Computed values

r2SCAN+U gives Sr3YCr2O8 in P1 a B/G of 1.69, a P-wave velocity V_P of 6.81 km s⁻¹, a transverse speed of sound of 3.92 km s⁻¹, a Debye-averaged speed of sound of 4.35 km s⁻¹, a Debye temperature of 553 K and a minimum phonon thermal conductivity of 1.5 W/(m·K).
r2SCAN gives Sc2PdGa2 in P4/mbm, No. 127 (remark: metallic, and in good metals electrons carry most of the heat) a B/G of 1.97, a P-wave velocity V_P of 5.30 km s⁻¹, a transverse speed of sound of 2.92 km s⁻¹, a Debye-averaged speed of sound of 3.25 km s⁻¹, a Debye temperature of 369 K and a minimum phonon thermal conductivity of 0.90 W/(m·K).
r2SCAN gives Eu2MgIrO6 in P21/c a B/G of 2.38, a P-wave velocity V_P of 5.43 km s⁻¹, a transverse speed of sound of 2.82 km s⁻¹, a Debye-averaged speed of sound of 3.15 km s⁻¹, a Debye temperature of 411 K and a minimum phonon thermal conductivity of 1.2 W/(m·K).
r2SCAN predicts that LiEu2Ge3 in Pnnm, No. 58 (remark: metallic, and in good metals electrons carry most of the heat) has a B/G of 1.41, a P-wave velocity V_P of 3.86 km s⁻¹, a transverse speed of sound of 2.33 km s⁻¹, a Debye-averaged speed of sound of 2.58 km s⁻¹, a Debye temperature of 268 K and a minimum phonon thermal conductivity of 0.58 W/(m·K).
r2SCAN predicts that RbAsF6 in R-3, No. 148 has a B/G of 1.90, a P-wave velocity V_P of 2.88 km s⁻¹, a transverse speed of sound of 1.60 km s⁻¹, a Debye-averaged speed of sound of 1.78 km s⁻¹, a Debye temperature of 215 K and a minimum phonon thermal conductivity of 0.56 W/(m·K).
r2SCAN gives Sc4Sb3S in Cmmm, No. 65 (remark: metallic, and in good metals electrons carry most of the heat) a B/G of 1.61, a P-wave velocity V_P of 5.20 km s⁻¹, a transverse speed of sound of 3.03 km s⁻¹, a Debye-averaged speed of sound of 3.36 km s⁻¹, a Debye temperature of 349 K and a minimum phonon thermal conductivity of 0.76 W/(m·K).
r2SCAN gives MnRh2Al8 in Immm (remark: metallic, and in good metals electrons carry most of the heat) a B/G of 1.86, a P-wave velocity V_P of 6.79 km s⁻¹, a transverse speed of sound of 3.80 km s⁻¹, a Debye-averaged speed of sound of 4.23 km s⁻¹, a Debye temperature of 513 K and a minimum phonon thermal conductivity of 1.3 W/(m·K).
r2SCAN predicts that NaNS2O4F2 in P2_1/c, No. 14 has a B/G of 2.25, a P-wave velocity V_P of 2.94 km s⁻¹, a transverse speed of sound of 1.55 km s⁻¹, a Debye-averaged speed of sound of 1.73 km s⁻¹, a Debye temperature of 212 K and a minimum phonon thermal conductivity of 0.57 W/(m·K).
r2SCAN predicts that BaTa4O6 in P4/mmm (remark: metallic, and in good metals electrons carry most of the heat) has a B/G of 1.63, a P-wave velocity V_P of 6.01 km s⁻¹, a transverse speed of sound of 3.49 km s⁻¹, a Debye-averaged speed of sound of 3.87 km s⁻¹, a Debye temperature of 490 K and a minimum phonon thermal conductivity of 1.3 W/(m·K).
r2SCAN predicts that Mn2AlCr3S8 in R-3m, No. 166 has a B/G of 2.31, a P-wave velocity V_P of 6.31 km s⁻¹, a transverse speed of sound of 3.30 km s⁻¹, a Debye-averaged speed of sound of 3.69 km s⁻¹, a Debye temperature of 416 K and a minimum phonon thermal conductivity of 1.0 W/(m·K).
r2SCAN gives ordered SrGa0.25Al0.75 in Pmm2, No. 25 (remark: metallic, and in good metals electrons carry most of the heat) a B/G of 1.76, a P-wave velocity V_P of 4.15 km s⁻¹, a transverse speed of sound of 2.36 km s⁻¹, a Debye-averaged speed of sound of 2.63 km s⁻¹, a Debye temperature of 243 K and a minimum phonon thermal conductivity of 0.48 W/(m·K).
r2SCAN predicts that La2CuGa in Fm-3m, No. 225 (remark: metallic, and in good metals electrons carry most of the heat) has a B/G of 2.81, a P-wave velocity V_P of 3.46 km s⁻¹, a transverse speed of sound of 1.70 km s⁻¹, a Debye-averaged speed of sound of 1.91 km s⁻¹, a Debye temperature of 192 K and a minimum phonon thermal conductivity of 0.44 W/(m·K).
r2SCAN+rVV10 predicts that (NH4)2Zn2P6O18·8H2O in P-1, No. 2 has a B/G of 2.36, a P-wave velocity V_P of 5.14 km s⁻¹, a transverse speed of sound of 2.67 km s⁻¹, a Debye-averaged speed of sound of 2.99 km s⁻¹, a Debye temperature of 424 K and a minimum phonon thermal conductivity of 1.3 W/(m·K).
r2SCAN gives Sr3ZnAl4 in Pmmn, No. 59 (remark: metallic, and in good metals electrons carry most of the heat) a B/G of 1.66, a P-wave velocity V_P of 4.63 km s⁻¹, a transverse speed of sound of 2.67 km s⁻¹, a Debye-averaged speed of sound of 2.97 km s⁻¹, a Debye temperature of 291 K and a minimum phonon thermal conductivity of 0.60 W/(m·K).
r2SCAN gives Mn2RuRh in P4/mmm, No. 123 (remark: metallic, and in good metals electrons carry most of the heat) a B/G of 2.00, a P-wave velocity V_P of 5.85 km s⁻¹, a transverse speed of sound of 3.21 km s⁻¹, a Debye-averaged speed of sound of 3.58 km s⁻¹, a Debye temperature of 445 K and a minimum phonon thermal conductivity of 1.2 W/(m·K).
r2SCAN+rVV10 predicts that Rb2ZrAs2S6 in P-3 has a B/G of 1.97, a P-wave velocity V_P of 4.16 km s⁻¹, a transverse speed of sound of 2.29 km s⁻¹, a Debye-averaged speed of sound of 2.55 km s⁻¹, a Debye temperature of 254 K and a minimum phonon thermal conductivity of 0.54 W/(m·K).
r2SCAN gives Li4Sr3Ge2N6 in C2/m, No. 12 a B/G of 1.55, a P-wave velocity V_P of 6.18 km s⁻¹, a transverse speed of sound of 3.64 km s⁻¹, a Debye-averaged speed of sound of 4.03 km s⁻¹, a Debye temperature of 512 K and a minimum phonon thermal conductivity of 1.4 W/(m·K).
r2SCAN+U predicts that BaLaMnO4 in Pnma, No. 62 has a B/G of 1.98, a P-wave velocity V_P of 5.75 km s⁻¹, a transverse speed of sound of 3.16 km s⁻¹, a Debye-averaged speed of sound of 3.52 km s⁻¹, a Debye temperature of 428 K and a minimum phonon thermal conductivity of 1.1 W/(m·K).
r2SCAN predicts that AuZn15 in P-6m2, No. 187 (remark: metallic, and in good metals electrons carry most of the heat) has a B/G of 2.87, a P-wave velocity V_P of 4.07 km s⁻¹, a transverse speed of sound of 1.99 km s⁻¹, a Debye-averaged speed of sound of 2.23 km s⁻¹, a Debye temperature of 274 K and a minimum phonon thermal conductivity of 0.76 W/(m·K).
r2SCAN gives YRh4Ga6 in P-6m2, No. 187 (remark: metallic, and in good metals electrons carry most of the heat) a B/G of 4.21, a P-wave velocity V_P of 4.76 km s⁻¹, a transverse speed of sound of 2.02 km s⁻¹, a Debye-averaged speed of sound of 2.28 km s⁻¹, a Debye temperature of 269 K and a minimum phonon thermal conductivity of 0.77 W/(m·K).
r2SCAN gives La3Mg2Ge4 in C2/m, No. 12 (remark: metallic, and in good metals electrons carry most of the heat) a B/G of 1.57, a P-wave velocity V_P of 4.54 km s⁻¹, a transverse speed of sound of 2.67 km s⁻¹, a Debye-averaged speed of sound of 2.96 km s⁻¹, a Debye temperature of 303 K and a minimum phonon thermal conductivity of 0.65 W/(m·K).
r2SCAN gives BaIrZnIn2 in P4/mmm (remark: metallic, and in good metals electrons carry most of the heat) a B/G of 2.14, a P-wave velocity V_P of 3.85 km s⁻¹, a transverse speed of sound of 2.06 km s⁻¹, a Debye-averaged speed of sound of 2.31 km s⁻¹, a Debye temperature of 230 K and a minimum phonon thermal conductivity of 0.50 W/(m·K).
r2SCAN+rVV10 predicts that RbPrTe4 in P4/nbm, No. 125 has a B/G of 1.64, a P-wave velocity V_P of 3.08 km s⁻¹, a transverse speed of sound of 1.79 km s⁻¹, a Debye-averaged speed of sound of 1.98 km s⁻¹, a Debye temperature of 178 K and a minimum phonon thermal conductivity of 0.34 W/(m·K).
r2SCAN gives BiPt3O6 in Cmmm, No. 65 (remark: metallic, and in good metals electrons carry most of the heat) a B/G of 3.57, a P-wave velocity V_P of 4.94 km s⁻¹, a transverse speed of sound of 2.23 km s⁻¹, a Debye-averaged speed of sound of 2.51 km s⁻¹, a Debye temperature of 321 K and a minimum phonon thermal conductivity of 0.96 W/(m·K).
r2SCAN predicts that Mn2CoZnN in P4/mmm, No. 123 (remark: metallic, and in good metals electrons carry most of the heat) has a B/G of 1.83, a P-wave velocity V_P of 6.28 km s⁻¹, a transverse speed of sound of 3.53 km s⁻¹, a Debye-averaged speed of sound of 3.93 km s⁻¹, a Debye temperature of 516 K and a minimum phonon thermal conductivity of 1.4 W/(m·K).
r2SCAN predicts that PtRu2O6 in P-3m1, No. 164 has a B/G of 1.92, a P-wave velocity V_P of 6.09 km s⁻¹, a transverse speed of sound of 3.37 km s⁻¹, a Debye-averaged speed of sound of 3.76 km s⁻¹, a Debye temperature of 503 K and a minimum phonon thermal conductivity of 1.4 W/(m·K).
r2SCAN gives SrTiNbIr2 in I-4m2, No. 119 (remark: metallic, and in good metals electrons carry most of the heat) a B/G of 2.92, a P-wave velocity V_P of 4.52 km s⁻¹, a transverse speed of sound of 2.19 km s⁻¹, a Debye-averaged speed of sound of 2.46 km s⁻¹, a Debye temperature of 266 K and a minimum phonon thermal conductivity of 0.66 W/(m·K).
r2SCAN+rVV10 predicts that Bi2GeS4 in Pnma has a B/G of 1.54, a P-wave velocity V_P of 2.84 km s⁻¹, a transverse speed of sound of 1.68 km s⁻¹, a Debye-averaged speed of sound of 1.86 km s⁻¹, a Debye temperature of 190 K and a minimum phonon thermal conductivity of 0.41 W/(m·K).
r2SCAN gives CuAg2 in I4/mmm, No. 139 (remark: metallic, and in good metals electrons carry most of the heat) a B/G of 3.76, a P-wave velocity V_P of 3.94 km s⁻¹, a transverse speed of sound of 1.75 km s⁻¹, a Debye-averaged speed of sound of 1.97 km s⁻¹, a Debye temperature of 236 K and a minimum phonon thermal conductivity of 0.67 W/(m·K).
r2SCAN predicts that V2FePt3 in Cmmm (remark: metallic, and in good metals electrons carry most of the heat) has a B/G of 1.84, a P-wave velocity V_P of 5.04 km s⁻¹, a transverse speed of sound of 2.83 km s⁻¹, a Debye-averaged speed of sound of 3.15 km s⁻¹, a Debye temperature of 387 K and a minimum phonon thermal conductivity of 1.0 W/(m·K).
r2SCAN predicts that Y2RuInC in P4/mmm, No. 123 (remark: metallic, and in good metals electrons carry most of the heat) has a B/G of 1.95, a P-wave velocity V_P of 5.29 km s⁻¹, a transverse speed of sound of 2.92 km s⁻¹, a Debye-averaged speed of sound of 3.25 km s⁻¹, a Debye temperature of 358 K and a minimum phonon thermal conductivity of 0.85 W/(m·K).
r2SCAN predicts that Sc3ZrC2S2 in P3m1 (remark: metallic, and in good metals electrons carry most of the heat) has a B/G of 1.37, a P-wave velocity V_P of 8.15 km s⁻¹, a transverse speed of sound of 4.96 km s⁻¹, a Debye-averaged speed of sound of 5.48 km s⁻¹, a Debye temperature of 656 K and a minimum phonon thermal conductivity of 1.6 W/(m·K).